Co10Mn13B6 in Fm-3m / r2SCAN / volume 10.6 Å³/atom
Zn3LaSr2 in Cmmm / r2SCAN / volume 28.3 Å³/atom